Computed values

With DFT (PBEsol), we obtain for Mo3TiV2C6 (space group P3m1, no. 156) an elastic constant C33 of 528.9 GPa, an elastic constant C44 of 208.3 GPa, a νH of 0.270, a polycrystalline longitudinal elastic wave velocity vl of 8.833 km/s, a shear sound speed (polycrystalline) of 4.956 km/s and a θD from elastic constants of 771.6 K.
Calculations on ordered Ga0.8Al0.2As0.2Sb0.8 (space group R3m, no. 160) with DFT (PBEsol) yield an elastic constant C33 of 110.2 GPa, an elastic constant C44 of 28.26 GPa, a νH of 0.259, a calculated Vickers hardness (empirical relation) of 4.725 GPa, a polycrystalline longitudinal elastic wave velocity vl of 4.285 km/s and a shear sound speed (polycrystalline) of 2.444 km/s.
With DFT (PBEsol), we obtain for Sc4ZrN5 (space group I4/m, no. 87) an elastic constant C33 of 473.9 GPa, an elastic constant C44 of 170.9 GPa, a νH of 0.194, a polycrystalline longitudinal elastic wave velocity vl of 9.543 km/s, a shear sound speed (polycrystalline) of 5.883 km/s and a θD from elastic constants of 862.5 K.
With DFT (PBEsol), we obtain for Ba2SrGa2 (space group P-3m1, no. 164) an elastic constant C33 of 31.84 GPa, an elastic constant C44 of 11.50 GPa, a ħω_p (directional average) of 2.403 eV, an unscreened plasma energy in the basal plane of 2.343 eV, a ħω_p,c of 2.520 eV and a direction-averaged ρλ of 28.75 10⁻¹⁶ Ω m².
Calculations on BaCaIrGa (space group R3m, no. 160) with DFT (PBEsol) yield an elastic constant C33 of 21.66 GPa, an elastic constant C44 of 4.63 GPa, a ħω_p (directional average) of 2.277 eV, an unscreened plasma energy in the basal plane of 2.295 eV, a ħω_p,c of 2.240 eV and a direction-averaged ρλ of 33.52 10⁻¹⁶ Ω m².
With DFT (PBEsol), we obtain for Ru2Pt7 (space group P-31m, no. 162) an elastic constant C33 of 482.3 GPa, an elastic constant C44 of 106.8 GPa, a νH of 0.340, a polycrystalline longitudinal elastic wave velocity vl of 4.739 km/s, a shear sound speed (polycrystalline) of 2.332 km/s and a θD from elastic constants of 318.6 K.
With DFT (PBEsol), we obtain for Cd4HgZnS6 (space group P3m1, no. 156) (fixed Cd4HgZnSe6 cell) an elastic constant C33 of 70.34 GPa, an elastic constant C44 of 18.03 GPa, a νH of 0.247, a polycrystalline longitudinal elastic wave velocity vl of 3.570 km/s, a shear sound speed (polycrystalline) of 2.070 km/s and a θD from elastic constants of 227.3 K.
With optB86b-vdW, we obtain for face-centered cubic palladium an elastic constant C33 of 219 GPa, an elastic constant C44 of 73.1 GPa and an elastic constant C66 of 73.1 GPa. When it is measured, the C44 is 71.6 GPa (single crystal, 298 K).